compound & symmetry & system & theory & remark & result \\
\hline
La2Au6Al & P-3m1 & - & HSE06 & - & electronic DOS in a window of about ±0.2 eV centered on the Fermi energy 0.361 states/eV per atom \\
Zr4Ir7Ge6 & Im-3m & in the unit cell of Zr4Co7Ge6 & r²SCAN & - & electronic DOS in a window of about ±0.4 eV centered on the Fermi energy 0.224 states/eV per atom \\
CsNiI3 & P63/mmc & at 300 K & r2SCAN+U+rVV10 & - & median speed of the phonons responsible for heat conduction along the hardest heat-flow direction 1.0 km s⁻¹; median lifetime of heat-carrying phonons along the direction of lowest thermal conductivity 7.8 ps \\
BaCr2O4 & Pmmn & - & r2SCAN+U & - & E_f -2.6 eV atom⁻¹ \\
TiMoTe3F & P3m1 & - & r2SCAN+rVV10 & - & titanium 3d occupation number per atom 2.7; mean energy of the filled titanium 3d states measured from the valence band edge -1.86 eV; molybdenum 4d occupation number per atom 5.4; mean energy of the filled molybdenum 4d states measured from the valence band edge -2.69 eV; tellurium 5s occupation number per atom 1.8; mean energy of the filled tellurium 5s states measured from the valence band edge -11.63 eV \\
MgIn2SnN4 & I-42m & - & evGW0@r2SCAN & - & theoretical minimum direct energy gap 1.119 eV \\
AgMgRhCl6 & P-31c & - & HSE06 & - & theoretical smallest direct band-gap energy Eg,dir 3.08 eV; bandgap calculated with spin–orbit coupling (SOC) 2.98 eV \\
Ta3Nb5 & P4/mmm & - & r²SCAN & - & mean atomic volume 18 Å3/atom \\
Ti6MoRh5 & Cmmm & - & r²SCAN & - & average Bader charge of Ti 1.40 e; average Bader charge of Mo -0.89 e; average Bader charge of Rh -1.51 e \\
CaFeO3 & R-3c & - & r2SCAN+U & - & volume scaling exponent of the magnetic moment 0.23; inverse volume compressibility 172 GPa \\
TlPbFe2I8 & P1 & - & r2SCAN+U+rVV10 & - & energy above hull (E_hull) 88 meV per atom; ρ 5.11 g cm⁻³; SOC-corrected formation energy -0.396 eV atom⁻¹ \\
a-(Ta2O5)0.415(SiO2)0.462(Al2O3)0.062(La2O3)0.062 & - & - & r2SCAN+rVV10 & a learned potential made the glass & mass density 5.498 g cm⁻³; Young's modulus of elasticity 79.052 GPa; mean coordination of the cations 5.095; avg. bond length 1.927 angstrom; formation energy per atom -3.076 eV atom⁻¹ \\
Sr5Pt2Zn5 & C2/m & - & r²SCAN & - & R at λ = 450 nm 44 %; R at λ = 550 nm 56 %; R at λ = 633 nm 62 %; R at λ = 650 nm 63 % \\
Rb2CuV2O4(PO4)2 & P21/c & - & r²SCAN & - & F_vib including zero-point energy at 50 K 80 meV per atom; F_vib including zero-point energy at 100 K 77 meV per atom; F_vib including zero-point energy at 200 K 66 meV per atom; F_vib including zero-point energy at 298 K 47 meV per atom; F_vib including zero-point energy at 600 K -44 meV per atom; F_vib including zero-point energy at 1000 K -216 meV per atom \\
MoCrAs4 & Cm & - & r²SCAN & - & elastic constant C46 9.1 GPa \\
(0001)-oriented Ga3Mo6N4 surface & P-6m2 & - & the study of adsorption in HSE06+D4 (starting from r2SCAN's structures) & - & ΔE_ads(CO) at the HSE06-D4 level -0.81 eV \\
CuHfVO5 & P-1 & - & r²SCAN & - & E_f -2.6 eV atom⁻¹ \\
SrLaAuTe2Se & Cmcm & - & r2SCAN+SOC & The undoped crystal's own electrons and holes change the coefficient by 10 μV/K or more up to 10¹⁸ per cm³ at 900 K, and the second set's often at heavier doping and lower temperature too. Those values hang on the gap, and on giving electrons and holes the same relaxation time. r2SCAN usually makes a gap too narrow & thermopower S (undoped, T = 600 K) -194 μV/K; thermopower S (undoped, T = 900 K) -133 μV/K \\
HS2IO8 & P2_1/c & - & r2SCAN+rVV10 & - & elastic constant C11 42.7 GPa; elastic constant C12 7.6 GPa; elastic constant C13 10.1 GPa; elastic constant C22 73.0 GPa; elastic constant C23 13.4 GPa; elastic constant C33 23.7 GPa \\
Fr4NaCl5 & R-3m & - & r2SCAN+rVV10 & - & me* (DOS) 0.36 m0; conduction band effective density of states Nc at room temperature 5.5e+18 cm⁻³; energy distance from the lowest conduction band to the next 0.29 eV; hole effective mass 25 m0; mdh* 23 m0; effective density of states for holes at room temperature 2.8e+21 cm⁻³ \\
ordered Cs0.75Rb0.25H & I4/mmm & - & r2SCAN+rVV10 & - & effective mass of holes in the a–b plane 0.76 m0; hole effective mass along c 1.0 m0 \\
Nb3Ru5B2 & P4/mbm & - & r²SCAN & metallic, and in good metals electrons carry most of the heat & carrier thermal conductivity at room temperature according to the Wiedemann–Franz law 7.2 W/m-K; K/μ 1.82; longitudinal acoustic velocity 7.04 km s⁻¹; S-wave velocity VS 3.97 km s⁻¹; average acoustic velocity 4.41 km s⁻¹; Debye characteristic temperature 555 K; minimum lattice thermal conductivity κ_min 1.5 W/m-K \\
I4/mmm KrF2(101)/Pmn2_1 Cu2CdGeS4(010) heterojunction & - & - & r2SCAN+rVV10 with HSE06 band edges & - & barrier height for holes going from the film to the substrate -1.70 eV; barrier height for electrons going from the substrate to the film 1.24 eV \\
ordered ZrSe0.5S0.5 & Imma & - & WC & doubtful: it includes the strain energy of another functional's geometry & excess enthalpy over a mechanical mixture of P4/nmm ZrS and P4/nmm ZrSe 26.93 meV per atom \\
CsMnC3N3 & Fm-3m & -2.25% axial strain along [111] at fixed cross-section & PBEsol & - & theoretical Eg 0.0 eV \\
CaLaAu3 & Cmcm & - & r²SCAN & - & hyperbolic window width 0.00 eV; absorptive part ε2 of the interband dielectric function averaged from 800 to 2500 nm 38 \\
Ba4AsPCl2 & P2/m & - & r2SCAN+rVV10 & - & barium 5p occupation number per atom 6.0; mean energy of the filled barium 5p states measured from the valence band edge -12.86 eV; arsenic 4s occupation number per atom 1.8; mean energy of the filled arsenic 4s states measured from the valence band edge -8.29 eV; arsenic 4p occupation number per atom 5.0; mean energy of the filled arsenic 4p states measured from the valence band edge -0.36 eV \\
BaSrMgP2 & Cmc2_1 & conduction electrons & HSE06+SOC & - & peak relaxation-time-normalized power factor at room temperature 3.9 ×10¹⁰ W/(m K² s); peak relaxation-time-normalized power factor at 600 K 14 ×10¹⁰ W/(m K² s); peak relaxation-time-normalized power factor at 900 K 28 ×10¹⁰ W/(m K² s) \\
Sc3ZnN2 & P6_3/mmc & Cd_Zn defect, site fraction 1/8 & r2SCAN+SOC & - & electronic DOS in a window of about ±0.4 eV centered on the Fermi energy 0.462 states/eV per atom \\
Na2Mn2PaTe6 & C2/m & - & r2SCAN+rVV10 & - & theoretical VBM-to-CBM gap of the insulating spin channel 1.37 eV \\
Pd6AgZn & P4/mmm & - & r²SCAN & - & N(EF) 1.03 per eV per atom \\
CaSnB2S6 & R-3 & - & r²SCAN & - & theoretical smallest direct band-gap energy Eg,dir 1.52 eV; bandgap calculated with spin–orbit coupling (SOC) 1.28 eV \\